DFT results

[HSE06] LaAs2 (P21/c), O on As's site, site 4e at 0.46 0.15 0.67: transition level ε(0/-) measured from the VBM = 0.01 eV, transition level ε(0/-) measured down from the CBM = 0.39 eV